Computed values

| compound | space group | method | remark | result |
|---|---|---|---|---|
| Ru7In3 | C2/m | DFT-HSE06 | - | unit cell volume 304.8 Å³; number of formula units Z 2 |
| Li5Zn4Pb | I41/a | DFT-r2SCAN | - | unit cell volume 623.6 Å³; number of atoms in the cell 40 |
| Pb2CaB2Se6 | C2/m | N12 | - | cell volume V (22 atoms) 588.9 Å³ |
| rocksalt TaC | Fm-3m | DFT-PBEsol | - | unit cell volume (8 atoms) 87.53 Å³ |
| K2TaRuO6 | Fm-3m | TM | doubtful | cell volume V 493.0 Å³; number of formula units Z 4 |
| AsSeCl | P21/m | r2SCAN+D3(BJ) | - | unit cell volume 147.7 Å³; number of atoms in the cell 6 |
| Ti3C2As | P63/mmc | DFT-PBEsol | - | cell volume (Z = 2) 142.6 Å³ |
| Sc5AlN6 | P-6m2 | PET-OMAD-S (machine-learned potential) | - | unit-cell volume (Z = 1) 151.7 Å³ |
| Ta3CuAu2Zn6 | Cmmm | r2SCAN+rVV10 | - | volume of the unit cell 360.5 Å³; number of formula units Z 2 |
| Cs2Mg2CuAgSe4 | C2/m | DFT-HSE06 | - | unit cell volume (20 atoms) 607.7 Å³ |
| SrCd2Ge2 | I4/mmm | DFT (LDA) | - | volume of the unit cell 225.6 Å³; number of formula units Z 2; volume per atom 22.56 Å³ |
| Y5Bi4S | I4/m | DFT-PBEsol | - | volume of the conventional unit cell (20 atoms) 567.1 Å³ |